{"formula": "normal spinel Mg₂TiO₄", "sg": "Fd3̄m", "case": "conduction-band electrons", "xc": "r2SCAN+SOC", "remark": "The electrons are so heavy that they may hop rather than move in bands, which the calculation assumes", "S at carrier concentration 1e+18 cm⁻³ and T = 900 K [μV K⁻¹]": -942, "S at carrier concentration 1e+19 cm⁻³ and T = 900 K [μV K⁻¹]": -744, "S at carrier concentration 1e+20 cm⁻³ and T = 900 K [μV K⁻¹]": -546, "S at carrier concentration 1e+21 cm⁻³ and T = 900 K [μV K⁻¹]": -347}
{"formula": "Ga₄N₃P", "sg": "R3m", "case": "2 GPa", "xc": "r²SCAN", "calculated VBM–CBM gap [eV]": 0.00}